DFT (PBE) run on trigonal Be1 Mg1 Se2 (#156) finished: electron effective mass = 0.20 m_0
r2SCAN meta-GGA run on orthorhombic As2 Hf1 Mo1 (#44), (010) face, film 7.1 angstroms in thickness (remark: doubtful: it includes the strain energy of another functional's geometry) finished: surface energy σ = 1.82 J/m²
DFT (PBE) run on B3 beryllium sulfide finished: calculated smallest valence-to-conduction band gap at the same k-point = 5.599 eV
PET-OMat-S (machine-learned potential) run on rhombohedral Gd2 P1 Se1 (#166), (0001) plane strained biaxially by +0.5% finished: cell volume per atom = 24.5 A^3/atom
rev-vdW-DF2 run on rhombohedral S1 Sb4 Te2 (#166) finished: magnetization M = 0.00 μB/atom
HSE06, with the vacuum from r²SCAN+rVV10 run on rhombohedral Ga1 O2 Tl1 (#155), (0001) face finished: surface ionisation potential at the HSE06 level = 5.79 eV, EA (HSE06, most stable surface) = 2.62 eV
r2SCAN meta-GGA run on rhombohedral As2 Cu4 K1 (#166) finished: magnetization M = 0.00 μB/atom
PBEsol+D3(BJ) run on hcp zinc, (0001) plane strained biaxially by -2.4% finished: ρ0λ along c = 6.662 10⁻¹⁶ Ω m², average in-plane stress (σxx + σyy)/2 (tensile > 0) = -7.153 GPa